Calculated properties

With r2SCAN meta-GGA, we obtain for MoWO5 in Amm2 a unit cell volume (14 atoms) of 183.5 Å³. Calculations on orthorhombic CrMoB2 (chromium molybdenum boride) in Amm2, orthorhombic with r2SCAN meta-GGA yield a unit-cell volume (8 atoms) of 74.72 Å³. Calculations on tetragonal Si5C3 in P-4m2, tetragonal with DFT (PBEsol) yield a unit cell volume of 105.0 Å³ and a number of atoms in the cell of 8. Calculations on monoclinic Sr2ScF7 (strontium scandium fluoride) in P21/c, monoclinic with r2SCAN meta-GGA yield a volume of the conventional unit cell of 544.4 Å³ and a number of atoms in the cell of 40. With MACE-MPA-0 (machine-learned potential), we obtain for hexagonal intermetallic Pd8In3Sn in P-6m2, hexagonal a cell volume V (12 atoms) of 207.5 Å³. Calculations on Nb3VO10 in Pm with MACE-MPA-0+D3(BJ) (machine-learned potential) yield a unit-cell volume of 196.0 Å³ and a number of formula units Z of 1. Calculations on monoclinic BiSbV2O8 in P2, monoclinic with PBEsol+U yield a unit-cell volume (12 atoms) of 186.1 Å³. Calculations on chalcopyrite CuGaTe2 in I-42d, tetragonal with HSE06 hybrid DFT yield a volume of the unit cell (Z = 4) of 442.2 Å³. With r2SCAN meta-GGA, we obtain for tetragonal BaCu2Te2 (barium copper telluride) in I4/mmm, tetragonal a unit-cell volume of 258.8 Å³ and a number of formula units Z of 2. With mBEEF, we obtain for Sr2MgH6 in P-3m1 a conventional cell volume of 113.5 Å³, a number of atoms in the cell of 9 and a volume per atom of 12.62 Å³. Calculations on cubic intermetallic Mg2NiCu in Fm-3m, cubic with EAM (force field) yield a unit-cell volume of 271.0 Å³ and a number of atoms in the cell of 16. With r2SCAN+rVV10, we obtain for Tl3InCl4 in R3m a unit cell volume (hexagonal axes) of 712.8 Å³, a number of formula units Z of 3 and a volume per atom of 29.70 Å³.